First-principles data

Task: estimate the TM result for BaTl₂Te₄ (Cccm).
Answer: unit cell volume 1045 Å³, number of formula units Z 4 and volume per atom 37.34 Å³

Q: What does BEEF-vdW give for LaZn₅ (F4̄3m)?
A: The cell volume is 477.5 Å³, the number of atoms in the cell is 24 and the volume per atom is 19.90 Å³.

Q: What does DFT-PBE give for Co₂Pd (I4/mmm)?
A: The unit-cell volume is 75.30 Å³, the number of formula units Z is 2 and the volume per atom is 12.55 Å³.

Task: estimate the DFT-PBEsol result for PbSnO₃ (I4/mcm).
Answer: unit cell volume (20 atoms) 270.0 Å³ and volume per atom 13.50 Å³